Sr-Mg-Hg compound SrMg$_{3}$Hg$_{2}$ (space group P6/mmm) | r2SCAN, from the optical spectrum | free-carrier plasma frequency ω$_{p}$: 5.31 eV
Sc3GeTe2 (space group R-3m) | r2SCAN, from the optical spectrum | free-carrier plasma frequency ω$_{p}$: 2.97 eV
cubic NaSc3O3N (space group Pm-3m) | r2SCAN, from the optical spectrum | free-carrier plasma frequency ω$_{p}$: 4.31 eV
Ti$_{2}$O$_{2}$N (space group C2/m) | r2SCAN, from the optical spectrum | free-carrier plasma frequency ω$_{p}$: 3.28 eV
TiTaMo (space group C2/m) | r2SCAN+rVV10, from the optical spectrum | free-carrier plasma frequency ω$_{p}$: 4.17 eV
CaSb$_{3}$O$_{6}$ (space group R$\bar{3}$) | r2SCAN+rVV10, from the optical spectrum | free-carrier plasma frequency ω$_{p}$: 0.99 eV
Ti-W compound TiW$_{3}$ (space group Fm$\bar{3}$m) | r2SCAN, from the optical spectrum | free-carrier plasma frequency ω$_{p}$: 7.42 eV
CuAu-type NiPt | r2SCAN+rVV10, from the optical spectrum | free-carrier plasma frequency ω$_{p}$: 7.35 eV
Hf$_{4}$CO (space group R$\bar{3}$m) | r2SCAN+rVV10, from the optical spectrum | free-carrier plasma frequency ω$_{p}$: 3.59 eV
Hf$_{6}$C$_{5}$ (hafnium carbide) (space group C2/m) | r2SCAN+rVV10, from the optical spectrum | free-carrier plasma frequency ω$_{p}$: 3.83 eV